Simulation summary

According to r2SCAN meta-GGA, YAlWS6 in P312 has a ΔHf of -1.1 eV/atom.
At the DFT (PBEsol) level, YAgTeSe in Cmm2 shows a ΔHf of -1.1 eV/atom.
At the optB86b-vdW level, rock-salt TiN in Fm-3m shows a ΔHf of -2.0 eV/atom. In the lab, TiN (Fm-3m) shows a formation enthalpy of -80.5 kcal/mol, or -1.75 eV/atom (face-centred cubic).
According to PET-OMat-S (machine-learned potential), GeSiS2Se2 in C2 has a ΔHf of -0.4 eV/atom.
According to PET-OMAD-S (machine-learned potential), BeHgGe2As4 in Aem2 has a ΔHf of 0.0 eV/atom.
According to DFT (PBEsol), AlB2P3 in P3m1 has a ΔHf of -0.2 eV/atom.
At the r2SCAN meta-GGA level, ScHf2As in Cmcm shows a ΔHf of -0.7 eV/atom.
According to r2SCAN meta-GGA, ScAgAu3 in Cm has a ΔHf of -0.5 eV/atom.
At the r2SCAN meta-GGA level, K3TmOs2O9 in P-3m1 shows a ΔHf of -1.9 eV/atom.
At the r2SCAN meta-GGA level, KDySiS4 in P21 shows a ΔHf of -1.6 eV/atom.
At the r2SCAN meta-GGA level, Ni3Ga2Al in P-3m1 shows a ΔHf of -0.5 eV/atom.
At the DFT-LDA level, LiBa4Ga5Se12 in P-42_1c shows a ΔHf of -1.2 eV/atom.
At the r2SCAN meta-GGA level, Rb2Cd2O3 in P2_1/c shows a ΔHf of -1.3 eV/atom.
At the r2SCAN+rVV10 level, Cs2Sc3MgIr8Al2Ge2 in I4/mmm shows a ΔHf of -0.7 eV/atom.
At the optB86b-vdW level, thortveitite (Sc2Si2O7) in C2/m (remark: doubtful: it includes the strain energy of another functional's geometry) shows a ΔHf of -3.4 eV/atom.
At the PET-OMAD-S (machine-learned potential) level, InGaAlP3 in P3m1 shows a ΔHf of -0.4 eV/atom.
At the r2SCAN+D3(BJ) level, Sn3PtS4Se4 in P3m1 shows a ΔHf of -0.5 eV/atom.
At the r2SCAN meta-GGA level, ScHO in F-43m shows a ΔHf of -2.4 eV/atom.
According to r2SCAN meta-GGA, PdTi2S4 in Fd-3m has a ΔHf of -1.3 eV/atom.
According to r2SCAN meta-GGA, CaAlGeH in P4/nmm has a ΔHf of -0.5 eV/atom.
At the DFT-LDA level, Mo2PtAg in Pmm2 shows a ΔHf of 0.1 eV/atom.
According to AM05, TiV2Ru in Immm has a ΔHf of -0.3 eV/atom.
According to r2SCAN meta-GGA, Hf3Pd4P3 in Pnma has a ΔHf of -1.0 eV/atom.
According to PET-OMAD-S (machine-learned potential), Y2ZrP3 in I4/mmm has a ΔHf of -1.6 eV/atom.